Calculated properties

In experiments on SrSeO4 (P21/c), the density is 4.25 g/cm³.
Task: estimate the r2SCAN meta-GGA result for SrSeO4 in P21/c.
Answer: density 4.38 g/cm³, E_compound − E_competing phases -141 meV per atom and cohesive energy per atom 4.47 eV/atom

Task: estimate the r²SCAN+rVV10 result for a CsGeI3(11-20)/SiO2(100) (P4_12_12) junction.
Answer: shortest film–substrate distance 1.85 angstrom

Task: estimate the r²SCAN+rVV10 result for a Mg(10-10) contact to monolayer MoSe2.
Answer: unrelaxed W_sep 0.552 J/m², vertical distance between the monolayer and the surface 2.567 angstrom and WF of the contact 3.756 eV

Task: estimate the r2SCAN meta-GGA result for Mn3Ir in P4/mmm.
Answer: absolute local spin moment on Mn including SOC 3.75 μB, absolute local spin moment on Ir including SOC 0.53 μB and net μ_spin (SOC) 4.43 μB per formula unit

Task: estimate the r²SCAN+rVV10 result for a vertical MoxW1−xTe2 (x = 0.75)/WS2 heterostructure of monolayers.
Answer: binding energy between the layers 17.48 meV Å⁻², vertical distance between the layers 3.673 angstrom and interface dipole (ID) -0.031 eV

Q: What does r²SCAN+rVV10 give for P-4m2 Si3Ge(112) [diamond structure (110)] on F-43m AlP(110)?
A: The work of separation per unit interface area is 2.64 J/m², the shortest cross-interface distance d_min is 2.29 angstrom and the dipole-induced energy shift at the interface is 0.38 eV.

Q: What does r²SCAN+SOC give for Sr2Cu2HfSe5 in C2/m?
A: The r²SCAN energy gap with spin-orbit interaction is 0.24 eV.

Task: estimate the r²SCAN+rVV10 result for RbTcHCl6 in P1.
Answer: Bader partial charge averaged over Rb sites 0.89 e, Bader partial charge averaged over Tc sites 1.71 e, Bader partial charge averaged over H sites 0.42 e and Bader partial charge averaged over Cl sites -0.50 e